Simulation summary

Compound, Symmetry, Method, G-modulus [GPa], Modulus of elasticity [GPa], Transverse contraction ratio, Mass density [g/cm^3], Bulk modulus of elasticity [GPa], Universal anisotropy index (5G_V/GR + KV/KR − 6)
Ti₅CuZn₄, #51, r2SCAN, 46.5, 123, 0.32, 6.16, 116, 0.78